DFT results

[MACE-MPA-0 (machine-learned potential)] DyNiIn2 (Cmcm): volume of the unit cell (Z = 4) = 334.0 Å³, volume per atom = 20.88 Å³